Ag4O7N2 (space group P-4n2, No. 118) / DFT-HSE06 / formation enthalpy: -0.2 eV per atom
Co2GeAs (space group P21/c) / DFT-r2SCAN / formation enthalpy: -0.2 eV per atom
GaYCO (space group R-3m, No. 166) / r2SCAN-L (remark: doubtful: it includes the strain energy of another functional's geometry) / formation enthalpy: -1.5 eV per atom
YAlTe3 (space group Pnma) / DFT-r2SCAN / formation enthalpy: -1.0 eV per atom
calcium zirconium nickel arsenide CaZrNi2As2 (space group P6_3/mmc, No. 194) / DFT-r2SCAN / formation enthalpy: -1.0 eV per atom
Ca3Cu4Sb4 (space group P-3m1) / DFT-r2SCAN / formation enthalpy: -0.6 eV per atom
tetragonal AuCsI3 perovskite (space group I4/mmm, No. 139) / rVV10 / formation enthalpy: -0.7 eV per atom
Al4B2As3Sb3 (space group P3m1, No. 156) / DFT-r2SCAN / formation enthalpy: 0.1 eV per atom
Al2In2AsSb3 (space group Fmm2, No. 42) / BEEF-vdW / formation enthalpy: -0.2 eV per atom
Cs2Mo3O9(SeO3) (space group P63) / DFT-r2SCAN / formation enthalpy: -2.0 eV per atom
Al4InAs2P3 (space group R3m, No. 160) / DFT-PBEsol / formation enthalpy: -0.4 eV per atom
titanium gold indium carbide Ti4AuInC2 (space group P-6m2, No. 187) / AM05 / formation enthalpy: -0.7 eV per atom
C26H16N6 (space group P-1, No. 2) / r2SCAN+rVV10 / formation enthalpy: 0.1 eV per atom
potassium actinium iridium oxide K2AcIrO6 (space group C2/m, No. 12) / DFT-r2SCAN / formation enthalpy: -1.8 eV per atom
intermetallic AuZn5 (space group P-62m, No. 189) / DFT-r2SCAN / formation enthalpy: -0.1 eV per atom
cadmium nitride CdN6 (space group C2, No. 5) / LAK (remark: doubtful: it includes the strain energy of another functional's geometry) / formation enthalpy: 0.4 eV per atom; vs observed: CdN6 (Pbca): formation enthalpy 445 kJ/mol